DFT results

Q: What does r²SCAN give for tetragonal Cu₂PtSc₃ (#123)?
A: The enthalpy of formation is -0.64 eV per atom.

Q: What does r²SCAN+rVV10 give for NbAs(001) [I4₁md] on an InGaAs₂(100) [P-4m2] [zincblende (110)] substrate?
A: The d_min (film–substrate) is 2.64 Å.